DFT results

In4Ga2As3PSb2 (space group P1) | HSE06 | unit cell volume (Z = 1) 335.9 Å³
hexagonal Co₆ZrGe₆ (space group P6/mmm, no. 191) | PET-OMAD-S (machine-learned potential) | volume of the unit cell (Z = 1) 165.6 Å³
rhombohedral BaPb₂H₂(CO₃)₂ (space group R-3m, no. 166) | r²SCAN+rVV10 | unit cell volume (hexagonal axes) 543.7 Å³ | number of atoms in the cell 39
AlIn2N2P (space group I-4m2) | revTPSS | unit cell volume 196.0 Å³ | number of formula units Z 2 | volume per atom 16.33 Å³
monoclinic TiCl (space group C2/m, no. 12) | r²SCAN+U+rVV10 | conventional cell volume 159.8 Å³ | number of atoms in the cell 8
TiZr6Bi (space group P3) | MACE-MPA-0 (machine-learned potential) | cell volume (24 atoms) 545.0 Å³
cubic VN (space group Fm-3m, no. 225) | PBEsol | unit cell volume 67.57 Å³ | number of atoms in the cell 8
hexagonal Al₃CuMg₃Ge₂ (space group P-62m, no. 189) | PBEsol | unit cell volume (9 atoms) 155.2 Å³
orthorhombic SnCs₂Br₂ClI₃ (space group Fmm2, no. 42) | PBE | unit cell volume (Z = 4) 1582 Å³
TiWNi2Al4 (space group Pmm2) | HSE06 | volume of the unit cell (8 atoms) 110.6 Å³ | volume per atom 13.83 Å³
hexagonal TaP (space group P-62m, no. 189) | PET-MAD-S 1.6 (machine-learned potential) | unit-cell volume 107.9 Å³ | number of atoms in the cell 6
LiPd (space group P-6m2) | r²SCAN | conventional cell volume 27.44 Å³ | number of formula units Z 1
orthorhombic InB₃N₂P₂ (space group Pmm2, no. 25) | MACE-MPA-0+D3(BJ) (machine-learned potential) (remark: doubtful: it relaxed to a cell whose proportions differ from the given one's by over 8%) | cell volume (Z = 1) 117.3 Å³ | volume per atom 14.66 Å³
rhombohedral HgCdS₂ (space group R3m, no. 160) | SevenNet-l3i5 (machine-learned potential) | unit cell volume (hexagonal axes) 320.4 Å³ | number of formula units Z 3
tetragonal OsLaSi₃ (space group I4mm, no. 107) | optPBE-vdW | unit cell volume 187.9 Å³ | number of formula units Z 2
trigonal Cd₅MgSe₄Te₂ (space group P3m1, no. 156) | r²SCAN | conventional cell volume 366.5 Å³ | number of atoms in the cell 12 | volume per atom 30.54 Å³
CsNaK2I4 (space group P2/m) | r²SCAN+rVV10 | cell volume V (8 atoms) 355.3 Å³
hexagonal Mn₂HfO₃ (space group P-62c, no. 190) | HSE03 | unit cell volume 140.8 Å³ | number of atoms in the cell 12 | volume per atom 11.73 Å³
monoclinic BaTe₃ (space group C2/m, no. 12) | r²SCAN+D3(BJ) | cell volume (8 atoms) 294.8 Å³
triclinic Pr₂SiO₄CN₂ (space group P-1, no. 2) | r²SCAN | volume of the conventional unit cell 273.0 Å³ | number of formula units Z 2
tetragonal NbHfCN (space group I4₁md, no. 109) | r²SCAN+SOC | unit-cell volume (Z = 4) 184.4 Å³
Zr2TiO6 (space group P42/mnm) | r²SCAN+D3(BJ)-ATM | conventional cell volume 214.9 Å³ | number of formula units Z 2
KHSO3 (space group P-1) | PBEsol | conventional cell volume (Z = 2) 161.3 Å³
monoclinic GeTaSe₄ (space group Pm, no. 6) | r²SCAN+rVV10 | cell volume 1758 Å³ | number of formula units Z 12 | volume per atom 24.42 Å³